Computed values

Formula, Symmetry, System, Theory, Result
In2 Ni1 Y1, Cmcm, "v(Ni)^×, Ni-rich", r²SCAN, unrelaxed formation energy 1.18 eV; change of net moment 0.0 μB
Sc1 Se8 Zr4, R-3m, "v(Se)^×, Wyckoff 6c, x = 0, y = 0, z = 0.25, selenium-rich", r²SCAN, unrelaxed formation energy 3.86 eV
Ge7 Sn1, P-43m, "v(Ge)^×, Wyckoff position 4e at (0.26, 0.26, 0.26), Ge-rich limit", r²SCAN, unrelaxed formation energy 3.00 eV
Ba2 F1 N1, R-3m, "v(F)^×, F-rich", r²SCAN, unrelaxed formation energy 6.36 eV; change of net moment 1 μB
MnP-type ruthenium arsenide, -, "v(Ru)^×, Ru-rich", r²SCAN, unrelaxed formation energy 0.63 eV; change of net moment 0.8 μB
Ba3NdRu2O9, P63/mmc, "neutral Ru vacancy, Ru-rich", r²SCAN, unrelaxed formation energy 9.33 eV
B4 Ga3 Pt9, P-62c, "v(Pt)^×, Wyckoff 12i, x = 0.18, y = 0.73, z = 0.02, platinum-rich growth", r²SCAN, unrelaxed formation energy 1.97 eV; change of net moment 0.0 μB
low-temperature rhombohedral GaMo4S8, -, "v(Mo)^×, Wyck. 9b, frac. coords. 0.2 0.8 0.2, Mo-rich environment", r²SCAN, unrelaxed formation energy 3.52 eV; change of net moment 0.0 μB
Nb3 Te4, P6_3/m, "v(Te)^×, Wyckoff position 2c at (1/3, 2/3, 0.25), Te-rich limit", r²SCAN+rVV10, unrelaxed formation energy 3.24 eV; change of net moment 0.0 μB
ε-indium monoselenide, -, "v(Se)^×, 2g site at (0, 0, 0.34), under Se-rich conditions", r²SCAN+rVV10, unrelaxed formation energy 3.05 eV; change of net moment 0.0 μB
Ge1 Na1 O5 Ta1, C2/c, "v(Na)^×, Na-rich", r²SCAN, unrelaxed formation energy 5.97 eV; change of net moment 1 μB
C1 Co3 Ta3, Fd-3m, "v(Ta)^×, Ta-rich", r²SCAN, unrelaxed formation energy 3.80 eV